Q: What does HSE give for double perovskite Ba₂ZnWO₆?
A: The calculated Eg is 4.51 eV.

Task: estimate the r²SCAN result for orthorhombic Cu₂ZnSiSe₄.
Answer: crystallographic density Dx 5.27 g/cc, ΔE vs. competing phases 4 meV per atom and cohesive energy 3.49 eV atom⁻¹
When it is measured, the density is 5.22 g/cm³ (orthorhombic, experimental density).

Q: What does GGA-PBE give for K₂Te in Fm-3m?
A: The calculated Eg is 2.29 eV.

Task: estimate the r2SCAN+rVV10 result for Tl2I3Br in P4/nmm.
Answer: formation energy -0.55 eV atom⁻¹